DFT results

| formula | space group | system | method | volume per atom [Å^3/atom] |
|---|---|---|---|---|
| trigonal CuAu₂Pt₃ | No. 164 | -0.5% strain applied along the [1-100] axis | EAM (force field) | 15.0 |
| orthorhombic AuHgNaSe₂ | No. 49 | - | r2SCAN+rVV10 | 25.4 |